According to EAM (force field), 4H-Cu [P63/mmc] has a cell volume V of 47.18 Å³, a number of atoms in the cell of 4 and a volume per atom of 11.80 Å³.
According to DFT-PBEsol, CaY2GaO [P4/mmm] has a conventional cell volume (5 atoms) of 100.9 Å³.
At the MACE-MPA-0 (machine-learned potential) level, Hf4V [C2/m] shows a cell volume of 206.2 Å³, a number of atoms in the cell of 10 and a volume per atom of 20.62 Å³.
According to WC, KBa2O6I [R-3] has a volume of the conventional unit cell (hexagonal axes) of 485.9 Å³ and a number of formula units Z of 3.
At the DFT-r2SCAN level, CoRhIO6 [P-31c] shows a unit cell volume (18 atoms) of 198.4 Å³.
At the r²SCAN+rVV10 level, C12H10N4O2 [P21/c] shows a cell volume V of 495.6 Å³, a number of formula units Z of 2 and a volume per atom of 8.850 Å³.
At the DFT-HSE06 level, Ra2ThO4 [Pbam] shows a volume of the unit cell (Z = 2) of 284.9 Å³.
According to Tersoff (force field), Ge3Si [C2/m] has a cell volume V of 350.9 Å³ and a number of formula units Z of 4.